Calculated properties

Task: estimate the r²SCAN + spin-orbit coupling result for palladium sulfate (PdSO4) [P42/m].
Answer: energy separation of the spin-split valence bands 0.00 meV, linear spin-splitting coefficient for holes 0.00 eV Å, conduction-band spin splitting 0.00 meV and conduction-band spin-splitting coefficient α 0.00 eV Å

Task: estimate the r²SCAN + spin-orbit coupling result for Zr3Sr2O8 [C2/m].
Answer: energy separation of the spin-split valence bands 0.00 meV, linear spin-splitting coefficient for holes 0.00 eV Å, conduction-band spin splitting 0.00 meV and conduction-band spin-splitting coefficient α 0.00 eV Å

Q: What does r²SCAN + spin-orbit coupling give for C4H3CuI2N2 [P21/c]?
A: The energy separation of the spin-split valence bands is 0.00 meV, the linear spin-splitting coefficient for holes is 0.00 eV Å, the conduction-band spin splitting is 0.00 meV and the conduction-band spin-splitting coefficient α is 0.00 eV Å.

Task: estimate the r²SCAN + spin-orbit coupling result for CsBe2AcF8 [R-3].
Answer: energy separation of the spin-split valence bands 0.00 meV, linear spin-splitting coefficient for holes 0.00 eV Å, conduction-band spin splitting 0.00 meV and conduction-band spin-splitting coefficient α 0.00 eV Å

Q: What does r²SCAN + spin-orbit coupling give for Sn2CaSe3 [P-3m1]?
A: The energy separation of the spin-split valence bands is 0.00 meV, the linear spin-splitting coefficient for holes is 0.00 eV Å, the conduction-band spin splitting is 0.00 meV and the conduction-band spin-splitting coefficient α is 0.00 eV Å.

Task: estimate the r²SCAN + spin-orbit coupling result for C20H10Cl2N2 [C2/c].
Answer: energy separation of the spin-split valence bands 0.00 meV, linear spin-splitting coefficient for holes 0.00 eV Å, conduction-band spin splitting 0.00 meV and conduction-band spin-splitting coefficient α 0.00 eV Å

Task: estimate the r²SCAN + spin-orbit coupling result for AlBa2F7 [C2/c].
Answer: energy separation of the spin-split valence bands 0.00 meV, linear spin-splitting coefficient for holes 0.00 eV Å, conduction-band spin splitting 0.00 meV and conduction-band spin-splitting coefficient α 0.00 eV Å

Q: What does r²SCAN + spin-orbit coupling give for Ag2CeCs2Se4 [C2/m]?
A: The energy separation of the spin-split valence bands is 0.00 meV, the linear spin-splitting coefficient for holes is 0.00 eV Å, the conduction-band spin splitting is 0.00 meV and the conduction-band spin-splitting coefficient α is 0.00 eV Å.

Q: What does r²SCAN + spin-orbit coupling give for V2BiLuO8 [I-4m2]?
A: The energy separation of the spin-split valence bands is 20 meV and the conduction-band spin splitting is 140 meV.

Task: estimate the r²SCAN + spin-orbit coupling result for In4Rb2O7 [P-31m].
Answer: energy separation of the spin-split valence bands 0.00 meV, linear spin-splitting coefficient for holes 0.00 eV Å, conduction-band spin splitting 0.00 meV and conduction-band spin-splitting coefficient α 0.00 eV Å

Task: estimate the r²SCAN + spin-orbit coupling result for SnAg2Te2 [C2/c].
Answer: energy separation of the spin-split valence bands 0.00 meV, linear spin-splitting coefficient for holes 0.00 eV Å, conduction-band spin splitting 0.00 meV and conduction-band spin-splitting coefficient α 0.00 eV Å

Task: estimate the r²SCAN + spin-orbit coupling result for CeNa2As2 [P-3m1].
Answer: energy separation of the spin-split valence bands 0.00 meV, linear spin-splitting coefficient for holes 0.00 eV Å, conduction-band spin splitting 0.00 meV and conduction-band spin-splitting coefficient α 0.00 eV Å

Task: estimate the r²SCAN + spin-orbit coupling result for HgPbTl2Cl4 [C2/m].
Answer: energy separation of the spin-split valence bands 0.00 meV, linear spin-splitting coefficient for holes 0.00 eV Å, conduction-band spin splitting 0.00 meV and conduction-band spin-splitting coefficient α 0.00 eV Å

Q: What does r²SCAN + spin-orbit coupling give for CsKZnH4 [Cmcm]?
A: The energy separation of the spin-split valence bands is 0.00 meV, the linear spin-splitting coefficient for holes is 0.00 eV Å, the conduction-band spin splitting is 0.00 meV and the conduction-band spin-splitting coefficient α is 0.00 eV Å.

Task: estimate the r²SCAN + spin-orbit coupling result for RbTlClF [P3m1].
Answer: energy separation of the spin-split valence bands 32 meV, conduction-band spin splitting 150 meV and conduction-band spin-splitting coefficient α 0.56 eV Å

Q: What does r²SCAN + spin-orbit coupling give for rhombohedral lanthanum aluminate?
A: The energy separation of the spin-split valence bands is 0.00 meV, the linear spin-splitting coefficient for holes is 0.00 eV Å, the conduction-band spin splitting is 0.00 meV and the conduction-band spin-splitting coefficient α is 0.00 eV Å.

Q: What does r²SCAN + spin-orbit coupling give for C3H5LiO4 [P21/c]?
A: The energy separation of the spin-split valence bands is 0.00 meV, the linear spin-splitting coefficient for holes is 0.00 eV Å, the conduction-band spin splitting is 0.00 meV and the conduction-band spin-splitting coefficient α is 0.00 eV Å.

Task: estimate the r²SCAN + spin-orbit coupling result for Sr4PSe2Cl [I4/mmm].
Answer: energy separation of the spin-split valence bands 0.00 meV, linear spin-splitting coefficient for holes 0.00 eV Å, conduction-band spin splitting 0.00 meV and conduction-band spin-splitting coefficient α 0.00 eV Å

Q: What does r²SCAN + spin-orbit coupling give for Pb2LiNa3O6 [C2/m]?
A: The energy separation of the spin-split valence bands is 0.00 meV, the linear spin-splitting coefficient for holes is 0.00 eV Å, the conduction-band spin splitting is 0.00 meV and the conduction-band spin-splitting coefficient α is 0.00 eV Å.

Q: What does r²SCAN + spin-orbit coupling give for C22H42Cl4N4Pd [C2/m]?
A: The energy separation of the spin-split valence bands is 0.00 meV, the linear spin-splitting coefficient for holes is 0.00 eV Å, the conduction-band spin splitting is 0.00 meV and the conduction-band spin-splitting coefficient α is 0.00 eV Å.

Task: estimate the r²SCAN + spin-orbit coupling result for Zn2InGaO5 [P63/mmc].
Answer: energy separation of the spin-split valence bands 0.00 meV, linear spin-splitting coefficient for holes 0.00 eV Å, conduction-band spin splitting 0.00 meV and conduction-band spin-splitting coefficient α 0.00 eV Å

Task: estimate the r²SCAN + spin-orbit coupling result for In3ScF6 [Fmmm].
Answer: energy separation of the spin-split valence bands 0.00 meV, linear spin-splitting coefficient for holes 0.00 eV Å, conduction-band spin splitting 0.00 meV and conduction-band spin-splitting coefficient α 0.00 eV Å

Task: estimate the r²SCAN + spin-orbit coupling result for LuHI2 [P63/mmc].
Answer: energy separation of the spin-split valence bands 0.00 meV, linear spin-splitting coefficient for holes 0.00 eV Å, conduction-band spin splitting 0.00 meV and conduction-band spin-splitting coefficient α 0.00 eV Å

Q: What does r²SCAN + spin-orbit coupling give for Al2CdSeS3 [P1]?
A: The energy separation of the spin-split valence bands is 7 meV, the linear spin-splitting coefficient for holes is 0.11 eV Å, the conduction-band spin splitting is 0.00 meV and the conduction-band spin-splitting coefficient α is 0.06 eV Å.

Q: What does r²SCAN + spin-orbit coupling give for Re2MgBa4O12 [R3m]?
A: The energy separation of the spin-split valence bands is 0.00 meV, the conduction-band spin splitting is 5 meV and the conduction-band spin-splitting coefficient α is 0.12 eV Å.

Q: What does r²SCAN + spin-orbit coupling give for C12H19NOZn [P-1]?
A: The energy separation of the spin-split valence bands is 0.00 meV, the linear spin-splitting coefficient for holes is 0.00 eV Å, the conduction-band spin splitting is 0.00 meV and the conduction-band spin-splitting coefficient α is 0.00 eV Å.

Q: What does r²SCAN + spin-orbit coupling give for RbKN2H4 [Pm]?
A: The energy separation of the spin-split valence bands is 0.00 meV and the conduction-band spin splitting is 0.00 meV.

Q: What does r²SCAN + spin-orbit coupling give for CdAg2Br2Cl2 [Pmn21]?
A: The energy separation of the spin-split valence bands is 0.00 meV, the linear spin-splitting coefficient for holes is 0.07 eV Å, the conduction-band spin splitting is 0.00 meV and the conduction-band spin-splitting coefficient α is 0.05 eV Å.

Q: What does r²SCAN + spin-orbit coupling give for Al5O3N3 [Pmm2]?
A: The energy separation of the spin-split valence bands is 0.00 meV and the conduction-band spin splitting is 0.00 meV.

Task: estimate the r²SCAN + spin-orbit coupling result for ZnCdKCl5 [C2/c].
Answer: energy separation of the spin-split valence bands 0.00 meV, linear spin-splitting coefficient for holes 0.00 eV Å, conduction-band spin splitting 0.00 meV and conduction-band spin-splitting coefficient α 0.00 eV Å

Task: estimate the r²SCAN + spin-orbit coupling result for Zn2LiK3H8 [P-3m1].
Answer: energy separation of the spin-split valence bands 0.00 meV, linear spin-splitting coefficient for holes 0.00 eV Å, conduction-band spin splitting 0.00 meV and conduction-band spin-splitting coefficient α 0.00 eV Å

Task: estimate the r²SCAN + spin-orbit coupling result for AgLi2Cl3 [Fdd2].
Answer: energy separation of the spin-split valence bands 7 meV, linear spin-splitting coefficient for holes 0.10 eV Å and conduction-band spin splitting 0.00 meV